DFT results

compound  space group  theory  result
Mg-Ni-Ru-Sn compound Mg3NiRu2Sn3  P-62m, no. 189  DFT (r2SCAN)  principal component of the electric field gradient at the tin site 11.1 ×10²¹ V/m²; electric field gradient asymmetry η at the tin nucleus 0.02
Ba-In-Ga compound BaIn2Ga  Amm2, no. 38  DFT (r2SCAN)  principal component of the electric field gradient at the gallium site -1.10 ×10²¹ V/m²; electric field gradient asymmetry η at the gallium nucleus 0.32; magnitude of the Ga quadrupole coupling constant 4.56 MHz; highest pure quadrupole resonance frequency of gallium 2.32 MHz